Simulation summary

GGA-PBEsol gives Pb3MgSe2Te2 in R3m a volume of the unit cell (hexagonal axes, Z = 3) of 693.3 Å³ and a volume per atom of 28.89 Å³.
HSE predicts that NiPd3Si8 in Pm-3m has a volume of the unit cell of 182.0 Å³ and a number of formula units Z of 1.
r2SCAN+rVV10 gives Al$_3$O$_4$F in Cc, no. 9 a volume of the unit cell (Z = 4) of 284.5 Å³.
r2SCAN+U predicts that BaCo$_2$(AsO$_4$)$_2$ in P$\bar{3}$, no. 147 has a volume of the unit cell of 218.0 Å³ and a number of formula units Z of 1.
r²SCAN gives Ag$_3$Hf$_3$S$_8$ in R$\bar{3}$m, no. 166 a volume of the unit cell (hexagonal axes) of 924.4 Å³, a number of formula units Z of 3 and a volume per atom of 22.01 Å³.
GGA-PBE gives EuRh$_2$Be$_2$ in I4/mmm, no. 139 a volume of the unit cell of 154.9 Å³ and a number of atoms in the cell of 10.
r²SCAN gives PtTl$_2$ in I4/mcm, no. 140 a volume of the unit cell (12 atoms) of 271.1 Å³ and a volume per atom of 22.59 Å³.
r²SCAN predicts that ScInS$_3$ in Cmc2$_1$, no. 36 has a volume of the unit cell of 481.0 Å³, a number of atoms in the cell of 20 and a volume per atom of 24.05 Å³.